formula & space group & method & volume of the conventional unit cell (hexagonal axes) [Å³] & number of formula units Z & volume per atom [Å³] \\
\hline
TiMgLiSbO₆ & R3 & r2SCAN & 320.1 & 3 & 10.67 \\